Calculated properties

Formula, Space group, Case, Functional, Remark, Result
purple plague (AuAl2), Fm-3m, "Mo replacing Au (Mo_Au), 25% Mo-doped", DFT-r2SCAN, -, lattice parameter a 6.041 Å; average distance from the dopant site to its 8 nearest neighbors 2.584 Å; ΔV/V (per-atom volumes) 1.810 %
CaAg2Se2, P-3m1, on the lattice of SrAg2Se2, DFT (LDA), -, theoretical E_g^dir 0.359 eV
orthorhombic LaCuAuGaGe, Imm2, "superlattice, 3/3 stacking", DFT-HSE06, -, formation energy per atom -0.64 eV atom⁻¹
orthorhombic Mg3Au2Zn3, Cmcm, -, DFT-r2SCAN, -, ρλ product along the least favorable axis 15.6 ×10⁻¹⁶ Ω m²
orthorhombic Ba2LaAlS5, Cmc21, evaluated at temperature T = 600 K, r2SCAN+rVV10, -, phonon thermal conductivity along the a axis 1.9 W/mK; lattice thermal conductivity along the b axis 0.69 W/mK; κ_L along c 0.86 W/mK
tetragonal Ag2AlSn, P4/mmm, -, DFT-r2SCAN, -, theoretical band gap with SOC 0.00 eV
monoclinic La5YN6, C2/m, -, r2SCAN with spin–orbit coupling, "The undoped crystal's own electrons and holes change the coefficient by 10 μV/K or more up to 10¹⁸ per cm³ at 300 K, up to 10²⁰ at 600 K and up to 10²⁰ at 900 K, and the second set's often at heavier doping and lower temperature too. Those values, of which some even have their sign reversed, hang on the gap, and on giving electrons and holes the same relaxation time. r2SCAN usually makes a gap too narrow. HSE06 gives these bands a gap of 0.74 eV", undoped thermopower at 300 K with ∇T along the direction of best electrical conduction -54 μV K⁻¹; undoped thermopower at 600 K with ∇T along the direction of best electrical conduction -41 μV K⁻¹; undoped thermopower at 900 K with ∇T along the direction of best electrical conduction -43 μV K⁻¹; thermoelectric power of the undoped crystal along its second-best conducting axis at 300 K -376 μV K⁻¹; thermoelectric power of the undoped crystal along its second-best conducting axis at 600 K -205 μV K⁻¹; thermoelectric power of the undoped crystal along its second-best conducting axis at 900 K -160 μV K⁻¹
monoclinic Rb2(OH)Br, P21/m, Br vacancy (V_Br), r2SCAN+rVV10 with HSE06 band edges, -, "zero-phonon line for hole capture in charge state 0 3.75 eV; d_FC (hole capture, initial charge state 0) 0.62 eV; avg. phonon energy (h⁺ capture at q = 0) 37 meV; lower bound on the Huang–Rhys factor S for hole capture in charge state 0 16.5; classical barrier ΔE_b for non-radiative hole capture in the 0 charge state 3.98 eV; E_em (radiative h⁺ capture, initial charge 0) 3.13 eV"
monoclinic As2TeSeI2, Pm, -, r2SCAN+rVV10, -, ⟨V_Bader⟩(As) 19.3 Å³; ⟨V_Bader⟩(Te) 36.9 Å³; ⟨V_Bader⟩(Se) 32.1 Å³; ⟨V_Bader⟩(I) 40.9 Å³
monoclinic Sr4SnPbO8, C2/m, lattice parameters set to Sr4TiSnO8 values, DFT-PBEsol, -, lowest optical phonon frequency at Γ (imaginary shown as negative) -78.13 1/cm; average ε_∞ 4.229; long-wavelength index of refraction (isotropic average) 2.056
P-3m1 Ta2C(0001) on F-43m YPtSb(110), -, -, r2SCAN+rVV10, -, shortest interfacial contact distance 2.63 Å; interfacial dipole energy 1.47 eV
orthorhombic CoCrO4(110) surface, Cmcm, 4.5 Å thin film, HSE12s, doubtful: this k-mesh is coarse for a metal, valence band maximum below the vacuum level 9.09 eV
Zn3Mo2O9, P21/m, holes, HSE06 with spin–orbit coupling, -, max. power factor/τ (T = 300 K) 6.9 ×10¹⁰ W/(m K² s); max. power factor/τ (T = 600 K) 12 ×10¹⁰ W/(m K² s); max. power factor/τ (T = 900 K) 14 ×10¹⁰ W/(m K² s)
trigonal HgZn5Te6, P3m1, -, DFT-r2SCAN, -, ρ 6.030 g/cm3; ⟨d_NN⟩ 2.661 Å; lattice parameter a 4.369 Å; c-axis lattice parameter 21.54 Å; average of the 4 shortest interatomic distances from the Te site 2.683 Å
Zr8Sn15TcO47F, P1, (01-1) surface, DFT-r2SCAN, -, surface formation energy 1.19 J m⁻²
tetragonal ScMgNiRh, P4mm, -, DFT-r2SCAN, -, ρλ product along the least favorable axis 35.3 ×10⁻¹⁶ Ω m²